Calculated properties

Task: estimate the r²SCAN, against HSE06's band edges result for interstitial Cl in BeGeN2 (Pna21).
Answer: defect's donor level, below the conduction-band bottom 1.90 eV, defect's acceptor level, above the valence-band top 3.13 eV and defect's deepest level, from the nearer band edge 1.90 eV

Task: estimate the r²SCAN+rVV10, against HSE06's band edges result for carbon in an interstitial position (Cᵢ) in beta-SnS.
Answer: defect's donor level, below the conduction-band bottom 0.53 eV, defect's acceptor level, above the valence-band top 0.19 eV and defect's deepest level, from the nearer band edge 0.19 eV

Task: estimate the r²SCAN+rVV10, against HSE06's band edges result for zinc in an interstitial position (Znᵢ) in Ag₂HgGeTe₂S₂ (C2).
Answer: defect's donor level, below the conduction-band bottom 0.07 eV and defect's deepest level, from the nearer band edge 0.07 eV

Task: estimate the a hydrogen-like model (on r²SCAN's band mass) result for magnesium in an interstitial position (Mgᵢ) in ordered Sn₀.₅Ge₀.₂₅Si₀.₂₅ (I4̄2d) (remark: a hydrogen-like estimate).
Answer: defect's donor level, below the conduction-band bottom 0.00 eV and defect's deepest level, from the nearer band edge 0.01 eV